DFT results

Compound; Space group; Method; Result
Ni4Hf3Ge4; Immm, No. 71; r2SCAN; "unit cell volume 323.0 Å³; number of atoms in the cell 22; volume per atom 14.68 Å³"
SnIrZr; P-62m, No. 189; PBEsol; "unit cell volume 169.8 Å³; number of formula units Z 3"
Pr2HfN2S2; I4/mmm; PBEsol; "unit cell volume 245.2 Å³; number of formula units Z 2"
Zr7C3Te6; P-31m; OFR2; unit cell volume (16 atoms) 342.6 Å³
Al2Mg6Sr; P4/mmm, No. 123; OFR2; "unit cell volume 213.9 Å³; number of atoms in the cell 9; volume per atom 23.77 Å³"
Sc7Ge2Te2; C2/m, No. 12; r2SCAN; "unit cell volume 978.1 Å³; number of formula units Z 4"
Sn2Ni2Cu3Ag; Pmm2, No. 25; r2SCAN; unit cell volume (Z = 1) 114.3 Å³
L21 SnCo2Sc; -; MS1; "unit cell volume 239.3 Å³; number of atoms in the cell 16"
CuPt-ordered Ga2PAs; R3m; PBEsol; "unit cell volume (hexagonal axes) 261.6 Å³; number of formula units Z 3"
Tm8Te; P-62m, No. 189; r2SCAN; unit cell volume (Z = 1) 265.4 Å³
Fe2NbTiTa4; P4/mmm, No. 123; r2SCAN; "unit cell volume 128.3 Å³; number of formula units Z 1"
aluminum arsenide (AlAs); -; PBEsol; "unit cell volume 183.4 Å³; number of atoms in the cell 8; volume per atom 22.92 Å³"
AlGaInSb3; P3m1, No. 156; PET-OMat-S+D3(BJ) (machine-learned potential); "unit cell volume 185.6 Å³; number of atoms in the cell 6"
HgNaKS2; Cmme, No. 67; r2SCAN+rVV10; "unit cell volume 534.6 Å³; number of formula units Z 4"
double perovskite NbScBa2O6; -; PBE+D3(BJ); "unit cell volume 558.0 Å³; number of atoms in the cell 40; volume per atom 13.95 Å³"
Ag2AuIn; P4/mmm; HSE06; "unit cell volume 74.18 Å³; number of atoms in the cell 4"